DFT results

Formula	Symmetry	Method	Result
Ga3MgBa2Ge4	P-4m2, no. 115	r²SCAN	mean Bader basin volume V_Bader of Ba 26.6 Å^3; mean Bader basin volume V_Bader of Mg 7.7 Å^3; mean Bader basin volume V_Bader of Ga 19.9 Å^3; mean Bader basin volume V_Bader of Ge 28.3 Å^3
In3Ni2Ti3	P-62m, no. 189	r²SCAN	mean Bader basin volume V_Bader of Ti 11.4 Å^3; mean Bader basin volume V_Bader of Ni 17.2 Å^3; mean Bader basin volume V_Bader of In 21.7 Å^3
Hf5ZrZn4	P4/mmm	r²SCAN	mean Bader basin volume V_Bader of Hf 18.5 Å^3; mean Bader basin volume V_Bader of Zr 19.4 Å^3; mean Bader basin volume V_Bader of Zn 19.0 Å^3
RbCu2MoBr8	P-1	r2SCAN+U+rVV10	mean Bader basin volume V_Bader of Rb 30.3 Å^3; mean Bader basin volume V_Bader of Cu 12.6 Å^3; mean Bader basin volume V_Bader of Mo 15.2 Å^3; mean Bader basin volume V_Bader of Br 35.0 Å^3
Sn3NiLa2	Cm, no. 8	r²SCAN	mean Bader basin volume V_Bader of La 24.6 Å^3; mean Bader basin volume V_Bader of Ni 18.7 Å^3; mean Bader basin volume V_Bader of Sn 29.2 Å^3
MnRb2P4O12	P2_1/c, no. 14	r2SCAN+U	mean Bader basin volume V_Bader of Rb 26.5 Å^3; mean Bader basin volume V_Bader of Mn 10.2 Å^3; mean Bader basin volume V_Bader of P 2.9 Å^3; mean Bader basin volume V_Bader of O 16.7 Å^3
ScZrRhAu	P4mm	r²SCAN	mean Bader basin volume V_Bader of Sc 10.4 Å^3; mean Bader basin volume V_Bader of Zr 14.5 Å^3; mean Bader basin volume V_Bader of Rh 23.0 Å^3; mean Bader basin volume V_Bader of Au 25.3 Å^3
Ga6Ag8Mg	R-3, no. 148	r²SCAN	mean Bader basin volume V_Bader of Mg 8.3 Å^3; mean Bader basin volume V_Bader of Ag 20.2 Å^3; mean Bader basin volume V_Bader of Ga 17.6 Å^3
EuBi3O4Cl3	I4mm	r2SCAN+rVV10	mean Bader basin volume V_Bader of Eu 17.0 Å^3; mean Bader basin volume V_Bader of Bi 19.4 Å^3; mean Bader basin volume V_Bader of O 12.5 Å^3; mean Bader basin volume V_Bader of Cl 26.4 Å^3
SnNi2Mg6	Immm, no. 71	r²SCAN	mean Bader basin volume V_Bader of Mg 8.1 Å^3; mean Bader basin volume V_Bader of Ni 37.0 Å^3; mean Bader basin volume V_Bader of Sn 49.0 Å^3
CmWN3	Ama2, no. 40	r²SCAN	mean atomic basin volume of curium from Bader analysis 18.8 Å^3; mean Bader basin volume V_Bader of W 11.3 Å^3; mean Bader basin volume V_Bader of N 15.9 Å^3
PtPdNiCo	I-4m2, no. 119	r²SCAN	mean Bader basin volume V_Bader of Co 10.1 Å^3; mean Bader basin volume V_Bader of Ni 10.6 Å^3; mean Bader basin volume V_Bader of Pd 14.7 Å^3; mean Bader basin volume V_Bader of Pt 17.5 Å^3
Zr2FeZn3	R-3m	r²SCAN	mean Bader basin volume V_Bader of Zr 16.4 Å^3; mean Bader basin volume V_Bader of Fe 16.5 Å^3; mean Bader basin volume V_Bader of Zn 16.1 Å^3
KHf2(PO4)3	R-3c	r²SCAN	mean Bader basin volume V_Bader of K 21.2 Å^3; mean Bader basin volume V_Bader of Hf 9.9 Å^3; mean Bader basin volume V_Bader of P 2.7 Å^3; mean Bader basin volume V_Bader of O 17.1 Å^3
ZrCo2SiB	I4mm	r²SCAN	mean Bader basin volume V_Bader of Zr 12.5 Å^3; mean Bader basin volume V_Bader of Co 11.7 Å^3; mean Bader basin volume V_Bader of Si 12.7 Å^3; mean Bader basin volume V_Bader of B 9.8 Å^3
Al5Pt3Er	Pnma, no. 62	r²SCAN	mean Bader basin volume V_Bader of Er 16.2 Å^3; mean Bader basin volume V_Bader of Pt 34.1 Å^3; mean Bader basin volume V_Bader of Al 6.7 Å^3
GaBaH4I	C2/m, no. 12	r²SCAN	mean Bader basin volume V_Bader of Ba 28.2 Å^3; mean Bader basin volume V_Bader of Ga 15.7 Å^3; mean Bader basin volume V_Bader of H 11.0 Å^3; mean Bader basin volume V_Bader of I 53.2 Å^3
CrCl3·6H2O	C2/c, no. 15	r2SCAN+U+rVV10	mean Bader basin volume V_Bader of Cr 8.2 Å^3; mean Bader basin volume V_Bader of O 16.2 Å^3; mean Bader basin volume V_Bader of H 1.8 Å^3; mean Bader basin volume V_Bader of Cl 32.9 Å^3
CeNCl	R-3m, no. 166	r2SCAN+rVV10	mean Bader basin volume V_Bader of Ce 17.0 Å^3; mean Bader basin volume V_Bader of N 14.2 Å^3; mean Bader basin volume V_Bader of Cl 29.9 Å^3
SnNi2Mg2	Immm, no. 71	r²SCAN	mean Bader basin volume V_Bader of Mg 6.3 Å^3; mean Bader basin volume V_Bader of Ni 21.6 Å^3; mean Bader basin volume V_Bader of Sn 26.9 Å^3
CaSr2SbO6	P2_1/c, no. 14	r²SCAN	mean Bader basin volume V_Bader of Sr 16.9 Å^3; mean Bader basin volume V_Bader of Ca 11.1 Å^3; mean Bader basin volume V_Bader of Sb 8.7 Å^3; mean Bader basin volume V_Bader of O 15.0 Å^3
Zr7O8N4	P1	r²SCAN	mean Bader basin volume V_Bader of Zr 10.5 Å^3; mean Bader basin volume V_Bader of O 12.8 Å^3; mean Bader basin volume V_Bader of N 14.3 Å^3
Ti5Mn3Y3Ca5O24	P1, no. 1	r2SCAN+U	mean Bader basin volume V_Bader of Ca 11.3 Å^3; mean Bader basin volume V_Bader of Y 12.0 Å^3; mean Bader basin volume V_Bader of Mn 7.5 Å^3; mean Bader basin volume V_Bader of Ti 6.7 Å^3; mean Bader basin volume V_Bader of O 12.5 Å^3
Cs2Rb3NaCl6	C2/m	r2SCAN+rVV10	mean Bader basin volume V_Bader of Cs 38.3 Å^3; mean Bader basin volume V_Bader of Rb 29.2 Å^3; mean Bader basin volume V_Bader of Na 10.9 Å^3; mean Bader basin volume V_Bader of Cl 39.6 Å^3
Pt4Ca5Li4	I4/m, no. 87	r²SCAN	mean Bader basin volume V_Bader of Li 3.9 Å^3; mean Bader basin volume V_Bader of Ca 15.2 Å^3; mean Bader basin volume V_Bader of Pt 45.7 Å^3
MnP3	Pnma, no. 62	r²SCAN	mean Bader basin volume V_Bader of Mn 9.9 Å^3; mean Bader basin volume V_Bader of P 16.3 Å^3
YPt3P	P4mm	r²SCAN	mean Bader basin volume V_Bader of Y 14.2 Å^3; mean Bader basin volume V_Bader of Pt 19.8 Å^3; mean Bader basin volume V_Bader of P 13.1 Å^3
Pd2ZnAl	Fm-3m	r²SCAN	mean Bader basin volume V_Bader of Pd 19.1 Å^3; mean Bader basin volume V_Bader of Zn 11.1 Å^3; mean Bader basin volume V_Bader of Al 6.8 Å^3
strontium hydroxide iodide	C2/m, no. 12	r²SCAN	mean Bader basin volume V_Bader of Sr 19.4 Å^3; mean Bader basin volume V_Bader of O 18.9 Å^3; mean Bader basin volume V_Bader of H 3.5 Å^3; mean Bader basin volume V_Bader of I 53.5 Å^3
PtCaSr2	Pnma, no. 62	r²SCAN	mean Bader basin volume V_Bader of Sr 26.9 Å^3; mean Bader basin volume V_Bader of Ca 30.6 Å^3; mean Bader basin volume V_Bader of Pt 57.3 Å^3
Pt4TaSc	C2/m, no. 12	r²SCAN	mean Bader basin volume V_Bader of Sc 9.6 Å^3; mean Bader basin volume V_Bader of Ta 12.3 Å^3; mean Bader basin volume V_Bader of Pt 18.8 Å^3
Sc4Pd2AuIn	R-3m	r²SCAN	mean Bader basin volume V_Bader of Sc 11.5 Å^3; mean Bader basin volume V_Bader of Pd 26.6 Å^3; mean Bader basin volume V_Bader of Au 29.6 Å^3; mean Bader basin volume V_Bader of In 26.3 Å^3